Simulation summary

Q: What does PBEsol give for tetragonal In3GaTe4 in I-42m?
A: The volume of the unit cell is 475.9 Å³ and the number of formula units Z is 2.

Task: estimate the r2SCAN result for orthorhombic NbCuZnIn in Pmmm.
Answer: unit cell volume (4 atoms) 64.56 Å³

Q: What does r2SCAN give for rhombohedral SrAu2Cd in R-3m?
A: The unit-cell volume (hexagonal axes) is 299.5 Å³ and the number of atoms in the cell is 12.

Q: What does HSE06 give for monoclinic BaSrTi2O6 in C2/c?
A: The volume of the conventional unit cell (40 atoms) is 668.0 Å³.

Q: What does r2SCAN give for tetragonal ZrGaAl2 in I4/mmm?
A: The cell volume V (8 atoms) is 139.5 Å³.

Task: estimate the revTPSS result for trigonal TaWMoP3 in P3m1.
Answer: unit cell volume 87.79 Å³, number of atoms in the cell 6 and volume per atom 14.63 Å³

Task: estimate the SevenNet-0 (machine-learned potential) result for rhombohedral In2PAs in R3m.
Answer: cell volume (hexagonal axes, 24 atoms) 669.6 Å³

Q: What does r2SCAN give for tetragonal Ti6IrPd in I4/mmm?
A: The volume of the conventional unit cell is 255.8 Å³ and the number of atoms in the cell is 16.

Q: What does MACE-MPA-0 (machine-learned potential) give for orthorhombic HfTa4Mo in Amm2?
A: The cell volume V is 219.9 Å³ and the number of atoms in the cell is 12.

Q: What does PBEsol give for monoclinic In2SSe2 in Cc?
A: The unit cell volume (20 atoms) is 557.9 Å³ and the volume per atom is 27.89 Å³.

Task: estimate the LDA result for monoclinic Cu2I4BrCl in Pm.
Answer: unit cell volume 219.3 Å³ and number of atoms in the cell 8

Q: What does PBEsol give for Ca2GeP2 in Cmc21?
A: The cell volume (20 atoms) is 436.7 Å³ and the volume per atom is 21.83 Å³.

Task: estimate the BEEF-vdW result for tetragonal Ni5GeAs in P4/mmm.
Answer: cell volume 87.60 Å³ and number of atoms in the cell 7

Q: What does PET-OMAD-S (machine-learned potential) give for In4AsPSb2 in Pm?
A: The unit cell volume is 244.4 Å³ and the number of formula units Z is 1.

Q: What does PBE+D3(BJ) give for trigonal Al2B4N5As in P3m1?
A: The unit cell volume (12 atoms) is 127.6 Å³ and the volume per atom is 10.64 Å³.

Q: What does r2SCAN+rVV10 give for orthorhombic Li3ZnInSi2 in I212121?
A: The cell volume V (28 atoms) is 458.1 Å³.

Task: estimate the HSE06 result for tetragonal MgCdSn2As4 in I-4.
Answer: cell volume (16 atoms) 448.3 Å³

Q: What does PBEsol give for tetragonal Na2MgSnSe4 in I-4?
A: The volume of the unit cell is 458.6 Å³, the number of atoms in the cell is 16 and the volume per atom is 28.66 Å³.

Q: What does PBEsol give for trigonal CsPbSbBr6 in P312?
A: The conventional cell volume is 384.8 Å³, the number of atoms in the cell is 9 and the volume per atom is 42.75 Å³.

Q: What does LDA give for β′-AgCd?
A: The conventional cell volume is 34.24 Å³, the number of formula units Z is 1 and the volume per atom is 17.12 Å³.

Task: estimate the AM05 result for TiPtSi in P63mc.
Answer: unit cell volume (Z = 2) 89.43 Å³

Task: estimate the HSE06+D3 result for hexagonal KTaTe2 in P-6m2.
Answer: conventional cell volume 103.0 Å³ and number of formula units Z 1

Q: What does r2SCAN give for monoclinic Sr3TeO6 in P21/c?
A: The cell volume (Z = 2) is 298.0 Å³.

Q: What does PBE give for tetragonal Zn5S4Te in I-4m2?
A: The cell volume (20 atoms) is 436.6 Å³ and the volume per atom is 21.83 Å³.

Task: estimate the PBE result for orthorhombic RbNpO4 in Amm2.
Answer: unit cell volume (12 atoms) 234.7 Å³

Task: estimate the PBE+D3(BJ) result for monoclinic ZrPtS4 in P2/m.
Answer: unit cell volume 118.1 Å³ and number of atoms in the cell 6

Q: What does r2SCAN+U+rVV10 give for trigonal CoIBr in P3m1?
A: The cell volume V is 83.97 Å³, the number of formula units Z is 1 and the volume per atom is 27.99 Å³.

Task: estimate the PET-OMAD-S (machine-learned potential) result for orthorhombic Hf3GeO8 in Pmmm.
Answer: unit cell volume 140.5 Å³ and number of formula units Z 1

Q: What does LDA give for Ti2CS2 in I4/mmm (remark: doubtful: it relaxed to a cell whose proportions differ from the given one's by over 8%)?
A: The unit cell volume is 160.0 Å³ and the number of formula units Z is 2.

Q: What does SevenNet-l3i5 (machine-learned potential) give for La4WSe2S in Fmmm?
A: The cell volume V is 1797 Å³ and the number of atoms in the cell is 64.

Task: estimate the r2SCAN result for orthorhombic Y2Si in Pnma.
Answer: cell volume 306.6 Å³ and number of atoms in the cell 12

Task: estimate the PBEsol result for rhombohedral In2Ga2PSb3 in R3m.
Answer: unit cell volume (hexagonal axes) 1406 Å³, number of atoms in the cell 48 and volume per atom 29.29 Å³